Calculated properties

At the r2SCAN+rVV10 with HSE06 band edges level, Ta(110) on top of SnSe(010) [Cmcm] (remark: this method failed a lab check: a barrier's change between two metals on one substrate) shows an n-type Schottky barrier of 0.227 eV and a p-type Schottky barrier of 0.262 eV.

According to r2SCAN with hybrid band edges, a film of a-Si0.8Y0.2O1.9 on GaN (remark: a learned potential made the glass; this method failed a lab check: barrier for electrons) has an E_c(insulator) - E_c(semiconductor) of 3.501 eV.

At the r2SCAN+rVV10 with HSE06 band edges level, monolayer GaSe on PdBi2 (remark: this method failed a lab check: a barrier's change between two contacts, against spectra) shows an n-type Schottky barrier of 0.513 eV and a p-type Schottky barrier of 2.47 eV.

According to r2SCAN+rVV10 with HSE06 band edges, LuS(100) on top of GaSe(0001) [P63/mmc] (remark: this method failed a lab check: a barrier's change between two metals on one substrate) has an n-type Schottky barrier of 0.46 eV and a p-type Schottky barrier of 1.34 eV.